Calculations on the Mg-In compound Mg7In2 (space group P-31m) with r²SCAN yield an indium electric field gradient (Vzz) of -7.18 ×10²¹ V/m², a ηQ(In) of 0.00, a size of the In NMR quadrupolar coupling CQ of 134 MHz and a highest In NQR frequency of 22.3 MHz.

With HSE06, we obtain for tetragonal Lu2Ge2O7 a magnetic moment per atom of 0.00 μ_B/atom.

With r²SCAN, we obtain for CsKNbF6 (space group P-31c) a magnetic moment per atom of 0.11 μ_B/atom.

With r²SCAN+U, we obtain for aluminum niobium oxide (Al2Nb6O11) (space group C2/m) (ISPIN = 1) a density of 5.80 g cm⁻³.

Calculations on Cs3RbPd2H8 (space group P-4) with SOGGA (remark: doubtful: it includes the strain energy of another functional's geometry) yield an alloy formation enthalpy from the P42/mnm parent compounds Cs2PdH4 and Rb2PdH4 of 1.899 meV per atom.

With r²SCAN+rVV10, we obtain for potassium silver chloride (KAgCl4) (space group C2/c) an energy above the convex hull of 30 meV per atom, an atomization energy per atom of 2.67 eV atom⁻¹ and a density of 3.05 g cm⁻³.

With r²SCAN, we obtain for CaAlGe (space group P-6m2) a maximum ρλ over the transport axes of 25.3 ×10⁻¹⁶ Ω m².

With r²SCAN with HSE06 band edges, we obtain for interstitial Ca in orthorhombic CaZrO3 (space group Pnma) (in the growth that favours it most) an E_f(q = +2, EF = E_VBM) of -4.49 eV.